Calculated properties

TaPd8Zn2 (C2/m, no. 12) by DFT-r2SCAN => resistivity times mean free path along worst axis 19.6 ×10⁻¹⁶ Ω m²
Ba2Zn2Si3 (Cmcm, no. 63) by DFT-r2SCAN => resistivity times mean free path along worst axis 92.3 ×10⁻¹⁶ Ω m²
Ce2NiO2Se2 (P-4m2, no. 115) by DFT-r2SCAN => resistivity times mean free path along worst axis 127 ×10⁻¹⁶ Ω m², spin polarisation of current 18 %
LaAu6 (C2/c, no. 15) by DFT-r2SCAN => resistivity times mean free path along worst axis 32.8 ×10⁻¹⁶ Ω m²
Ag4Sn3Te8 (R-3m, no. 166) by r2SCAN+rVV10 => resistivity times mean free path along worst axis 52.4 ×10⁻¹⁶ Ω m²
Sc4GeS3 (I4/mmm, no. 139) by DFT-r2SCAN => resistivity times mean free path along worst axis 16.9 ×10⁻¹⁶ Ω m²
LaSnSb2 (C2221, no. 20) by r2SCAN+rVV10 => resistivity times mean free path along worst axis 73.6 ×10⁻¹⁶ Ω m²
YbSi3 (I4/mmm, no. 139) by DFT-r2SCAN => resistivity times mean free path along worst axis 18.3 ×10⁻¹⁶ Ω m²
Hf8Ni21 (P-1, no. 2) by DFT-r2SCAN => resistivity times mean free path along worst axis 29.6 ×10⁻¹⁶ Ω m²
TaV4Al3 (Pmmm, no. 47) by DFT-r2SCAN => resistivity times mean free path along worst axis 133 ×10⁻¹⁶ Ω m²
NiIrGe2 (Pmn21) by DFT-r2SCAN => resistivity times mean free path along worst axis 58.6 ×10⁻¹⁶ Ω m²
La3PdPt3 (Imm2) by DFT-r2SCAN => resistivity times mean free path along worst axis 20.6 ×10⁻¹⁶ Ω m²
La8Al2Sn (Immm, no. 71) by DFT-r2SCAN => resistivity times mean free path along worst axis 25.4 ×10⁻¹⁶ Ω m²
Pd4Cu2Zn (P1) by DFT-r2SCAN => resistivity times mean free path along worst axis 18.3 ×10⁻¹⁶ Ω m²
DyCoSi (Pnma, no. 62) by DFT-r2SCAN => resistivity times mean free path along worst axis 25.7 ×10⁻¹⁶ Ω m²
Sc6IrP2 (P-62m, no. 189) by DFT-r2SCAN => resistivity times mean free path along worst axis 62.0 ×10⁻¹⁶ Ω m², spin polarisation of current 34 %
AgAuSn2Te4 (P2/m, no. 10) by r2SCAN+rVV10 => resistivity times mean free path along worst axis 20.8 ×10⁻¹⁶ Ω m²
Ba3Zn2In2 (C2/m, no. 12) by DFT-r2SCAN => resistivity times mean free path along worst axis 137 ×10⁻¹⁶ Ω m²
Hf4InC2P (P-6m2, no. 187) by DFT-r2SCAN => resistivity times mean free path along worst axis 90.0 ×10⁻¹⁶ Ω m²
LaAg2Sn (P63/mmc, no. 194) by DFT-r2SCAN => resistivity times mean free path along worst axis 18.6 ×10⁻¹⁶ Ω m²
LaNb2Co9 (R-3m, no. 166) by DFT-r2SCAN => resistivity times mean free path along worst axis 17.1 ×10⁻¹⁶ Ω m², spin polarisation of current 27 %
PuSe2Cl4 (P-1) by r2SCAN+rVV10 => resistivity times mean free path along worst axis 562 ×10⁻¹⁶ Ω m², spin polarisation of current -35 %
Mg5Pt6In (Immm) by DFT-r2SCAN => resistivity times mean free path along worst axis 19.2 ×10⁻¹⁶ Ω m²
Nb2Ni2Pt (P4/mbm, no. 127) by DFT-r2SCAN => resistivity times mean free path along worst axis 19.8 ×10⁻¹⁶ Ω m²
Mg14BiSb (P-6m2) by DFT-r2SCAN => resistivity times mean free path along worst axis 21.0 ×10⁻¹⁶ Ω m²
V3ZnN (Cmcm) by DFT-r2SCAN => resistivity times mean free path along worst axis 60.0 ×10⁻¹⁶ Ω m²
La2Pt4CuSi3 (P-4m2, no. 115) by DFT-r2SCAN => resistivity times mean free path along worst axis 53.1 ×10⁻¹⁶ Ω m²
Cr2TiTe4 (C2/m) by r2SCAN+rVV10 => resistivity times mean free path along worst axis 206 ×10⁻¹⁶ Ω m², spin polarisation of current 100 %
Ag2Au2Zn7 (Imm2) by DFT-r2SCAN => resistivity times mean free path along worst axis 16.0 ×10⁻¹⁶ Ω m²
NiIrCu2 (C2/m, no. 12) by DFT-r2SCAN => resistivity times mean free path along worst axis 18.7 ×10⁻¹⁶ Ω m²
Ti9NbAl2 (P4/mmm, no. 123) by DFT-r2SCAN => resistivity times mean free path along worst axis 18.1 ×10⁻¹⁶ Ω m²
Zr4SnSe8 (R-3m, no. 166) by r2SCAN+rVV10 => resistivity times mean free path along worst axis 813 ×10⁻¹⁶ Ω m²